First-principles data

Q: What does hybrid DFT (HSE06) give for ZnO (P3m1)?
A: The calculated band gap is 2.5 eV.
Experiment gives ZnO (phase not stated) a band gap of 3.4 eV (Zn-excess phosphor).

Q: What does DFT (r2SCAN) give for monoclinic Cs5K3S2Se2 (No. 8)?
A: The volume is 44 Å³/atom.

Q: What does r2SCAN+U shifted to the HSE06 gap give for monoclinic ZnScMo3O8 (No. 9)?
A: The refractive index at 589 nm (at 3° from c) is 2.19, the refractive index at 589 nm (along b) is 2.32 and the refractive index at 589 nm (nearly perpendicular to the bc plane) is 2.38.

Q: What does DFT (r2SCAN) give for tetragonal V4CrFe (No. 123)?
A: The density is 6.84 g/cm³.

Task: estimate the r2SCAN + spin-orbit coupling result for electrons in MgBeTe2 (P-4m2).
Answer: Seebeck coefficient at 600 K (doping 1e+18 per cm³) -621 μV/K, Seebeck coefficient at 600 K (doping 1e+19 per cm³) -423 μV/K, Seebeck coefficient at 600 K (doping 1e+20 per cm³) -232 μV/K and Seebeck coefficient at 600 K (doping 1e+21 per cm³) -85 μV/K

Q: What does hybrid DFT (HSE06) give for tetragonal Rb2Na2TeSe (No. 99)?
A: The calculated band gap is 2.8 eV.

Task: estimate the DFT (r2SCAN) result for Sc2Te (Pnma) (at 600 K) (remark: metallic, and in good metals electrons carry most of the heat; the lattice part leaves out scattering by electrons, so may be too high).
Answer: lattice thermal conductivity 1.2 W/(m K), isotopically pure lattice thermal conductivity 1.2 W/(m K), lattice thermal conductivity in 100 nm grains 0.99 W/(m K), lattice thermal diffusivity 0.68 mm²/s, isochoric heat capacity 1.72 MJ/(m³ K) and heat capacity weighted anharmonic linewidth percent of frequency 2.9

Q: What does hybrid DFT (HSE06) give for hexagonal Ce3ZnAlS7 (No. 173)?
A: The calculated least direct gap is 3.34 eV.